Computed values

r2SCAN+rVV10 run on Al6CdCu2Fe5Mg2 [P4/mmm] finished: ΔH_f = -0.16 eV atom⁻¹
r2SCAN meta-GGA run on AgAlBaGe2 [I-4m2] finished: ΔH_f = -0.38 eV atom⁻¹
r2SCAN meta-GGA run on Zr3NbPd12 [P4/mmm] finished: ΔH_f = -0.68 eV atom⁻¹
r2SCAN meta-GGA run on Ce2Li3NpSe6 [C2/m] finished: ΔH_f = -1.87 eV atom⁻¹
r2SCAN+rVV10 run on BiBrPbS2 [P21/m] finished: ΔH_f = -0.60 eV atom⁻¹
r2SCAN meta-GGA run on YHfN2 [I41/amd] finished: ΔH_f = -1.91 eV atom⁻¹
HSE06 hybrid DFT run on sulvanite-type Cu3S4Ta [P-43m] finished: ΔH_f = -0.76 eV atom⁻¹
DFT (PBEsol) run on LaNbS4 [I41/a] finished: ΔH_f = -1.34 eV atom⁻¹